At the r2SCAN level, ScMnCu4In2 [P4/mmm] shows a density of states at the Fermi energy of 0.32 per eV per atom. At the TASK level, C2H10N2O5 [P21212] (at 8 GPa) (remark: doubtful) shows an orientationally averaged effective hole mass (harmonic average) of 3.166 m_0. At the HSE06+D3 level, a two-dimensional crystal of diantimony tritelluride (Sb2Te3) [P-3m1] (3-layer) shows a cleavage energy E_cl of 0.24 J m-2. According to PBEsol, ottemannite ditin trisulfide [Pnma] has a theoretical band gap of 0.41 eV. When Sn2S3 (Pnma) is measured, the band gap is 1.1 eV. According to r2SCAN with HSE06's shift, amorphous GeAsTe (atomic ratio Ge:As:Te = 39:26:35) (remark: a learned potential made the glass) has a refractive index (1550 nm) of 4.528. According to r2SCAN, CaMg2Ga2N4 [Cm] has an E_above_hull of 14 meV atom⁻¹, a cohesive energy of 4.20 eV/atom and a ρ_calc of 4.20 g/cc. At the HSE06 level, In2B5Sb7 [R3m] shows a mean atomic volume of 21.8 Å3/atom. At the r2SCAN level, Ba5In5Sn [P-6m2] shows a CIELAB lightness L* of 77, a CIE 1976 a* coordinate of 3, a CIELAB yellow-blue coordinate b* of 2 and a C* value in CIELAB color space of 3. According to MACE-MPA-0 (machine-learned potential), Rb substituting for Cs (Rb_{Cs}) in Cs2VCl4Br2 [I4/mmm] (1/8 substitution) has a substitution energy of 0.20 eV. According to r2SCAN+rVV10, Sr6SeS5 [C2/m] has a modulus of rigidity of 35.1 GPa, a Young's modulus of elasticity of 86.2 GPa, a Poisson ratio (ν) of 0.23, a ρ_calc of 3.82 g/cc, a hydrostatic bulk modulus of 52.9 GPa and a universal anisotropic index of 0.58. At the r2SCAN level, Pd3Pt2Cu3 [Immm] shows a free-carrier plasma frequency of 5.25 eV, an rms electron group velocity at E_F of 4.71 ×10⁵ m/s, a ρ·λ of 10.1 ×10⁻¹⁶ Ω m², a plasma frequency along the direction where it is lowest of 4.69 eV, a largest intraband plasma frequency of 5.86 eV and a ρλ product along the best axis of 9.06 ×10⁻¹⁶ Ω m². According to r2SCAN, NaCuAl2Te4 [I-4] has a formation energy from the elements of -0.58 eV/atom. According to HSE06, CePtPO [P4/nmm] (16 GPa) has a theoretical band gap of 0.00 eV. According to HSE06, nissonite (Cu2Mg2(PO4)2(OH)2·5H2O) has a size of the largest magnetic moment inside any copper atomic sphere of 0.76 μB. According to G0W0@HSE06, K2TlBi2F10 [P4/mbm] has a lowest direct QP gap from one-shot GW starting from HSE06 of 4.78 eV. At the PBEsol level, Pb2SSe [P4/nmm] shows a formation energy from the elements of -0.54 eV/atom. According to r2SCAN, YCo6Si4 [P-6m2] has a maximum integrated spin magnetization within an atomic sphere of 0.66 μB. At the r2SCAN+U shifted to the HSE06 gap level, Fe3Al2Si3O12 [Cc] shows a long-wavelength refractive index of 1.80, an ε_inf of 3.23, a refractive index at a wavelength of 589 nm of 1.82, an Abbe value of 54, a direct optical absorption onset E_onset at 1 μm⁻¹ of 4.00 eV and a theoretical absorption edge offset above E_g of 0.09 eV. In the lab, Fe3Al2Si3O12 (almandine, Ia-3d) shows a refractive index of 1.83 (at 589 nm, approximate). At the r2SCAN level, BaMgNiGa2 [P4/mmm] shows an average Ba Bader charge of 0.90 e, an average Mg Bader charge of 1.29 e, an average Ni Bader charge of -1.46 e and an average Ga Bader charge of -0.36 e. At the PBE0 level, the Sr–Y complex (Sr_{Hf}–Y_{Hf}) in hafnium zirconate (HfZrO4) [Pc] (ordered alloy) (remark: the host may rearrange around Sr_Hf(+1)) shows a binding energy E_b for (Sr_{Hf}–Y_{Hf})^{0} from Sr_{Hf}^{+1} + Y_{Hf}^{-1} (energy cost of separating the pair) of 0.35 eV. According to r2SCAN, Ba2ScAsO6 [Fm-3m] has an avg. Bader vol. (Ba) of 20.4 Å³, an avg. Bader vol. (Sc) of 8.4 Å³, an avg. Bader vol. (As) of 6.1 Å³ and an avg. Bader vol. (O) of 12.2 Å³. At the HSE06 level, In3AlO6(10-11) [R-3] (top layer half a plane of In, then O and InO2, from the bulk band edges) shows a surface IP of 7.46 eV. At the r2SCAN level, Pd2Cu2AgAu2 [C2/m] shows a 4d-projected local density of states at the Fermi level per eV per palladium atom of 0.28, a 3d-projected local density of states at the Fermi level per eV per copper atom of 0.096, a 4d-projected local density of states at the Fermi level per eV per silver atom of 0.051 and a 5d-projected local density of states at the Fermi level per eV per gold atom of 0.076. According to PBEsol, BaSrScHfO6 [F-43m] has a formation energy from the elements of -3.13 eV/atom. At the r2SCAN level, 4H-zinc monoselenide (remark: signs depend on the cell's orientation) shows a clamped-ion electro-optic coefficient r33 of -2.49 pm/V, a clamped-ion electro-optic coefficient r13 of 1.15 pm/V and a clamped-ion electro-optic coefficient r51 of 1.14 pm/V. At the r2SCAN+D4 level, GaSiO3 [P-31m] (shear strain of +2.25% between the [0001] and [11-20] directions) shows a static dielectric constant ε_0 of 7.7. At the r2SCAN and r2SCAN+rVV10 level, CuZn2AlTe4 [I-42m] shows a static dielectric constant ε_0 of 10.3. At the r2SCAN level, Tb2Os3Si5 [P4/mnc] shows a distance between the nearest osmium and silicon atoms of 2.40 Å and a distance between the nearest terbium and silicon atoms of 2.81 Å. According to PBEsol, BaMoSe3 [P63/mmc] (at 2 GPa) has a mean density of states in a window of roughly ±0.2 eV centred on E_F of 0.439 states/eV per atom, a spin polarization around the Fermi energy of 57.39 % and a largest single-site spin moment (m_max) of 1.059 μB. According to r2SCAN, ScHf2NbN4 [P2/m] has a C46 of 46.2 GPa. According to PBEsol+DMFT, Mn2Au3Al(110) [P4mm] (4.8 Å slab) has a maximum PM-phase persistent d-shell moment of 4.008 μB and a largest instantaneous d-shell magnetic moment of 4.076 μB. According to r2SCAN, Ba2Pt6GaSi [R-3m] has an incompressibility of 117 GPa.